Crystal & Symmetry & Functional & Estimated Eu²⁺ 5d–4f emission energy [eV] \\
\hline
rhombohedral RbKSi$_2$H$_6$ & R$\bar{3}$m & r2SCAN+U ΔSCF estimate, scaled to measurement (by force constants at a structure that a learned potential relaxed and DFT didn't) & 2.24 \\
monoclinic Sr$_6$Mg$_7$H$_{26}$ & C2/m & an estimate of Eu²⁺'s light (r2SCAN+U ΔSCF and a learned potential's force constants, scaled to measurement) & 1.62 \\